DFT results

With PET-OMat-S+D3(BJ) (machine-learned potential), we obtain for Ga5AlN6 (P31m) a volume of the conventional unit cell (12 atoms) of 135.8 Å³.
With r²SCAN, we obtain for Ga3Pd2Ce (P6/mmm, no. 191) a volume of the conventional unit cell (6 atoms) of 107.6 Å³.
With GGA-PBEsol, we obtain for Al4PAsSb2 (P-4m2) a cell volume V (8 atoms) of 201.4 Å³.
Calculations on BaNa2GeSSe3 (Cmc21) with PET-OMAD-S (machine-learned potential) yield a cell volume of 824.2 Å³, a number of formula units Z of 4 and a volume per atom of 25.76 Å³.
Calculations on RhAlCu2 (Pmm2) with r2SCAN+SOC yield a conventional cell volume of 102.7 Å³ and a number of atoms in the cell of 8.
With r²SCAN, we obtain for Hf3N4 (C2/c, no. 15) a unit cell volume (28 atoms) of 366.8 Å³ and a volume per atom of 13.10 Å³.
Calculations on HfPdAu2 (Pmmn) with r²SCAN yield a volume of the conventional unit cell (Z = 2) of 137.4 Å³.
Calculations on RhLa2CaO6 (R-3, no. 148) with MACE-MPA-0 (machine-learned potential) yield a unit-cell volume (hexagonal axes, 30 atoms) of 419.9 Å³.
With r2SCAN+U+rVV10, we obtain for NiGa2O4 (Imma) a conventional cell volume of 287.3 Å³ and a number of atoms in the cell of 28.
With HSE, we obtain for Zr2Sr3O7 (I4/mmm, no. 139) a volume of the conventional unit cell of 356.6 Å³, a number of atoms in the cell of 24 and a volume per atom of 14.86 Å³.
With SCAN+rVV10, we obtain for Ru2NbZr (P4/mmm, no. 123) a cell volume V (4 atoms) of 65.33 Å³.
Calculations on InSe (P-1, no. 2) with r2SCAN+D3(BJ) yield a unit cell volume (4 atoms) of 107.2 Å³.
With DFT-LDA, we obtain for KO3Br (R3m) a unit-cell volume (hexagonal axes) of 227.4 Å³ and a number of atoms in the cell of 15.
With r2SCAN+rVV10, we obtain for CeTlI4 (C2/m, no. 12) a unit cell volume (Z = 2) of 544.3 Å³.
With optB86b-vdW, we obtain for Ti3Hf2CN4 (I4mm, no. 107) a volume of the conventional unit cell of 210.8 Å³, a number of formula units Z of 2 and a volume per atom of 10.54 Å³.
With r2SCAN+rVV10, we obtain for Re4S2Se3Te3 (P3m1, no. 156) a unit cell volume (12 atoms) of 255.0 Å³.
Calculations on Cs2Zr9Ru12Al5Bi2 (P-4m2) with GGA-PBEsol yield a unit cell volume of 588.3 Å³ and a number of atoms in the cell of 30.
Calculations on CsSnI3 (Pnma) with HSEsol (remark: it relaxed far from the starting structure) yield a conventional cell volume (Z = 4) of 903.6 Å³.
With r²SCAN, we obtain for Ta8Ir8Cu3Ga3Sn5 (R3m) a unit-cell volume (hexagonal axes) of 1417 Å³, a number of atoms in the cell of 81 and a volume per atom of 17.49 Å³.
With r2SCAN+rVV10, we obtain for HfTlKCl6 (P-31c, no. 163) a cell volume V of 564.5 Å³ and a number of formula units Z of 2.
With DFT-LDA, we obtain for zinc-blende GaAs a volume of the conventional unit cell (8 atoms) of 180.2 Å³.
Calculations on Zn3MgSe4 (R3m, no. 160) with AM05 yield a unit-cell volume (hexagonal axes) of 581.0 Å³ and a number of formula units Z of 3.
Calculations on Ni3PtFe4 (C2/m, no. 12) with GGA-PBE yield a cell volume (16 atoms) of 192.1 Å³.
Calculations on InCd2LiTe4 (I-42m, no. 121) with HSE yield a cell volume (Z = 2) of 551.5 Å³ and a volume per atom of 34.47 Å³.